Simulation summary

[vdW-DF-C09] La2CoCrO6 (space group R-3): net magnetisation per formula unit = 3.0 μ_B